1. LiLuSn (P63mc, No. 186): r2SCAN volume of the conventional unit cell (Z = 2) 130.8 Å³
2. BaPbO3 (Imma, No. 74): MACE-MPA-0 (machine-learned potential) unit cell volume (20 atoms) 328.4 Å³
3. BaSi6N8 (Imm2, No. 44): PBEsol unit-cell volume 359.5 Å³, number of formula units Z 2, volume per atom 11.98 Å³
4. NaSrLaWO6 (F-43m, No. 216): PET-OMat-S (machine-learned potential) volume of the conventional unit cell 633.4 Å³, number of formula units Z 4
5. Cu2AgAl (Pmmn, No. 59): r2SCAN unit cell volume (Z = 2) 108.8 Å³
6. TiMo3S4Se4 (Pmm2): GFN1-xTB (tight binding) (remark: doubtful: the cell isn't fully relaxed) unit cell volume 216.8 Å³, number of formula units Z 1, volume per atom 18.07 Å³
7. SrMgAg2In2 (P-3m1, No. 164): r2SCAN+SOC conventional cell volume (6 atoms) 149.1 Å³
8. Mn2Ru4GaGe (R-3m, No. 166): r2SCAN unit cell volume (hexagonal axes) 318.7 Å³, number of formula units Z 3, volume per atom 13.28 Å³
9. Ga2AlSb3 (Cm, No. 8): PET-OMat-S (machine-learned potential) unit-cell volume (24 atoms) 722.2 Å³
10. Mn6O (P-31m): CHGNet 0.3.0 (machine-learned potential) (remark: doubtful: it relaxed to a cell whose proportions differ from the given one's by over 8%) unit cell volume 71.99 Å³, number of formula units Z 1
11. monoclinic Y2MoO6: r2SCAN+U conventional cell volume 917.3 Å³, number of atoms in the cell 72, volume per atom 12.74 Å³
12. cordylite (NaBaCe2(CO3)4F): r2SCAN+U volume of the conventional unit cell 516.2 Å³, number of formula units Z 2, volume per atom 12.29 Å³
13. CsK3Au2Bi2 (Pm): MACE-MPA-0+D3(BJ) (machine-learned potential) volume of the conventional unit cell 289.7 Å³, number of atoms in the cell 8
14. PtAl6Ge2 (P-62m, No. 189): r2SCAN conventional cell volume (Z = 1) 150.8 Å³, volume per atom 16.76 Å³
15. ScGaSb2 (R-3m, No. 166): PW91 unit cell volume (hexagonal axes, Z = 3) 309.5 Å³, volume per atom 25.79 Å³
16. Ga2AlB2N5 (R3m, No. 160): PBEsol volume of the conventional unit cell (hexagonal axes) 269.2 Å³, number of atoms in the cell 30
17. Hf2N2Se (P63/mmc, No. 194): HSE06 unit-cell volume (10 atoms) 149.1 Å³
18. Mg4Hg4SeSTe6 (Cm, No. 8): PET-OMat-S (machine-learned potential) cell volume V 1073 Å³, number of formula units Z 2
19. LaFeSnO5 (P212121, No. 19): r2SCAN+U+rVV10 unit cell volume (32 atoms) 417.3 Å³
20. PbBiO2I (Cmcm, No. 63): PBE unit cell volume 471.8 Å³, number of atoms in the cell 20
21. ZrTaNi4Si4 (Cmmm, No. 65): PBEsol volume of the unit cell 259.4 Å³, number of atoms in the cell 20
22. Cd2Sc2O5 (C2/m, No. 12): r2SCAN cell volume 1868 Å³, number of atoms in the cell 144
23. LiBeH3 (C2221): r2SCAN unit cell volume 186.0 Å³, number of atoms in the cell 20, volume per atom 9.300 Å³
24. PtCdInZn (P4mm, No. 99): PBEsol volume of the unit cell 70.65 Å³, number of atoms in the cell 4
25. TlOI (Pmmn): HSE06+D3(BJ) unit-cell volume (6 atoms) 147.8 Å³, volume per atom 24.63 Å³
26. BeSc2P2S (P-6m2, No. 187): PBE conventional cell volume (Z = 1) 128.1 Å³
27. Ga2Mo4O9 (P-3, No. 147): r2SCAN+U unit cell volume (30 atoms) 336.3 Å³
28. C15 LuRh2 (Fd-3m): r2SCAN+rVV10 volume of the conventional unit cell 403.0 Å³, number of formula units Z 8
29. CaInGe (P-62m): r2SCAN conventional cell volume (Z = 3) 220.6 Å³
30. TaInSe2 (P-6m2): PW91 unit-cell volume 99.86 Å³, number of atoms in the cell 4
31. MgSnHg2S4 (Cm): HSE06 volume of the unit cell (Z = 2) 388.5 Å³
32. Mo (I4/mmm, No. 139): PBE volume of the conventional unit cell (2 atoms) 32.29 Å³, volume per atom 16.14 Å³